Task: estimate the HSE06+SOC result for free carriers (electrons) in HfS2 [Fd-3m, No. 227].
Answer: Seebeck coefficient at 600 K and a carrier concentration of 1e+18 cm⁻³ -515 μV/K, Seebeck coefficient at 600 K and a carrier concentration of 1e+19 cm⁻³ -319 μV/K, Seebeck coefficient at 600 K and a carrier concentration of 1e+20 cm⁻³ -144 μV/K and Seebeck coefficient at 600 K and a carrier concentration of 1e+21 cm⁻³ -48 μV/K

Q: What does DFT (r2SCAN) give for Cu6ZnIn [Pmm2, No. 25]?
A: The volume-normalised absorption cross-section of a small spherical particle in water over 400–700 nm is 29 μm²/μm³ and the volume-normalised absorption cross-section of a small spherical particle in water over 700–1350 nm is 1.4 μm²/μm³.

Task: estimate the hybrid DFT (HSE06) result for MgHF [Cmmm, No. 65].
Answer: density ρ 2.322 g/cc and mean nearest-neighbour (NN) spacing 1.960 Å

Task: estimate the DFT (r2SCAN) result for InGa3Sn2 [Cmcm, No. 63].
Answer: occupation n_4p per Ga atom 2.1, occupied Ga 4p band centre relative to E_F -3.93 eV, occupation n_5s per Sn atom 1.4, occupied Sn 5s band centre relative to E_F -6.73 eV, occupation n_5p per Sn atom 2.2 and occupied Sn 5p band centre relative to E_F -3.20 eV

Q: What does r2SCAN+rVV10 give for CsAmTe2 [R-3m]?
A: The intensity reflection coefficient at 450 nm is 19 %, the intensity reflection coefficient at 550 nm is 19 %, the intensity reflection coefficient at 633 nm is 21 % and the intensity reflection coefficient at 650 nm is 22 %.

Task: estimate the r2SCAN+rVV10 result for Cs2Np2S5 [Cmce].
Answer: V_zz at the Cs nucleus -11.2 ×10²¹ V/m², η_Q(Cs) 0.47, Cs NQCC (absolute value) 0.925 MHz and highest nuclear quadrupole resonance frequency of cesium 0.194 MHz

Task: estimate the DFT (r2SCAN) result for CaNi4B4 [P4_2/n, No. 86].
Answer: volume-normalised absorption cross-section of a small spherical particle in water over 400–700 nm 21 μm²/μm³ and volume-normalised absorption cross-section of a small spherical particle in water over 700–1350 nm 6.8 μm²/μm³

Task: estimate the DFT (r2SCAN) result for Zr4Au3 [I4/mmm, No. 139].
Answer: incompressibility 131 GPa

Task: estimate the r2SCAN+rVV10 with HSE06 band edges result for Te vacancy in MoTe2 [P-6m2] (site 2g at 0 0 0.4).
Answer: zero-phonon energy for hole capture at a centre of charge -1 0.91 eV, relaxation energy E_rel (hole capture, initial charge -1) 0.10 eV, average phonon energy for hole capture in charge state -1 19 meV, lower limit on the Huang–Rhys factor for hole capture by a center of charge -1 5.2, classical hole capture barrier (q = -1) 1.71 eV and emission peak energy for radiative hole capture in charge state -1 0.82 eV

Q: What does r2SCAN+D3(BJ) give for C2CdN2Se2 [P2_1/c, No. 14]?
A: The cell volume per atom is 20.1 Å³ per atom.

Q: What does r2SCAN+rVV10 give for amorphous P0.05Te0.25Se0.7 (remark: a learned potential made the glass; this method failed its lab check; its conductivities tend to be low)?
A: The Allen-Feldman thermal conductivity at 600 K is 0.137 W/mK.

Task: estimate the DFT (r2SCAN) result for Ca2Zn3 [Cmcm, No. 63].
Answer: volume-normalised absorption cross-section of a small spherical particle in water over 400–700 nm 34 μm²/μm³ and volume-normalised absorption cross-section of a small spherical particle in water over 700–1350 nm 4.0 μm²/μm³

Task: estimate the hybrid DFT (HSE06) result for Cu2BeGeTe4 [I-4, No. 82].
Answer: computed min. direct gap 1.11 eV, density ρ 5.80 g/cc and ΔE vs. competing phases -8 meV atom⁻¹

Q: What does MACE-MPA-0 (machine-learned potential) give for CuMnS2 [P6_3/mmc, No. 194] (remark: without LO-TO splitting)?
A: The highest optical phonon frequency at Γ is 400 cm⁻¹.

Q: What does r2SCAN+rVV10 give for C13H12AlCl3N2 [P-1, No. 2]?
A: The formation energy relative to the convex hull is 166 meV atom⁻¹, the atomisation energy per atom is 4.99 eV atom⁻¹ and the density ρ is 1.52 g/cc.

Q: What does AM05 give for Zr3C2S [P6_3/mmc, No. 194]?
A: The mean density of states in a window of roughly ±0.4 eV centred on E_F is 0.212 states/eV per atom.

Q: What does r2SCAN shifted to the HSE06 gap give for La2Te4SO14 [P-1, No. 2]?
A: The n_∞ is 1.95, the electronic part of the relative permittivity (ε_el) is 3.79, the refractive index n (λ = 589 nm) is 1.99, the optical birefringence (λ → ∞) is 0.104, the Δn(589 nm) is 0.115 and the ν_d is 30.

Task: estimate the DFT (r2SCAN) result for Ti3Pt4 [R-3, No. 148].
Answer: bare intraband plasma frequency ħω_p 2.36 eV, smallest eigenvalue of the unscreened plasma frequency tensor 2.09 eV, ħω of the lowest plasmon 12.03 eV, total solar absorptance of an opaque surface 43 %, visible transmittance T_vis at a film thickness of 10 nm 20 % and spectral width of the hyperbolic regime 0.00 eV

Task: estimate the r2SCAN+rVV10 result for BiSbS3 [C2/m, No. 12].
Answer: hole effective mass at 5 degrees from the direction perpendicular to the bc plane 0.32 mₑ, hole effective mass along the b axis 0.95 mₑ and hole mass 5° off the c-axis 1.3 mₑ

Q: What does hybrid DFT (HSE06) give for NaScSnO4 [Pmc21]?
A: The computed min. direct gap is 4.62 eV.

Task: estimate the DFT (r2SCAN) result for Ti4Fe7Ge6 [Im-3m, No. 229].
Answer: V_zz at the Ti nucleus 6.64 ×10²¹ V/m², η_Q(Ti) 0.02, Ti NQCC (absolute value) 39.7 MHz, highest nuclear quadrupole resonance frequency of titanium 8.50 MHz, V_zz at the Ge nucleus -2.86 ×10²¹ V/m² and η_Q(Ge) 0.83

Q: What does DFT (r2SCAN) give for ScIr/ZnO (000-1)?
A: The interfacial energy is -2.76 J/m².

Task: estimate the r2SCAN+rVV10 result for amorphous N-Si-H (42.1 at.% Si and 7.7 at.% H, balance N, ρ = 2.9 g/cm³) (remark: a learned potential made the glass; this method failed its lab check; its conductivities tend to be low).
Answer: Allen-Feldman thermal conductivity at 100 K 0.485 W/mK, Allen-Feldman thermal conductivity at 150 K 0.785 W/mK, Allen-Feldman thermal conductivity at 200 K 1.02 W/mK, Allen-Feldman thermal conductivity at 250 K 1.19 W/mK, Allen-Feldman thermal conductivity at 400 K 1.49 W/mK and Allen-Feldman thermal conductivity at 500 K 1.60 W/mK

Task: estimate the DFT (r2SCAN) result for Cu2GaAlO4 [P-3m1, No. 164].
Answer: lowest optical phonon frequency at Γ (imaginary shown as negative) 51.17 cm⁻¹, isotropic average of the lattice thermal conductivity tensor at 300 K 39.88 W/mK, lattice thermal conductivity κ_⊥ (normal to c) at 300 K 33.53 W/mK, κ_L,c(300 K) 52.59 W/mK and κ_l,avg (300 K, no isotope scattering) 40.53 W/mK